{"formula": "TaS2F", "sg": "No. 74", "xc": "DFT-r2SCAN", "energy of formation [eV per atom]": -1.5}